{"formula": "Na3Ca2TaO6", "sg": "Fddd, orthorhombic", "case": "electrons as charge carriers", "xc": "r2SCAN + SOC", "maximum PF/τ at 300 K [×10¹⁰ W/(m K² s)]": 8.3, "maximum PF/τ at 600 K [×10¹⁰ W/(m K² s)]": 16, "maximum PF/τ at 900 K [×10¹⁰ W/(m K² s)]": 19}
{"formula": "SrPd2Zn3", "sg": "Cmcm, orthorhombic", "xc": "r2SCAN", "ωp [eV]": 3.79, "vF,rms [×10⁵ m/s]": 5.15, "ρ0 × λ [×10⁻¹⁶ Ω m²]": 19.7, "min. plasma freq. [eV]": 2.50, "largest principal plasma frequency [eV]": 4.77, "resistivity–mean free path product along the best axis [×10⁻¹⁶ Ω m²]": 13.0}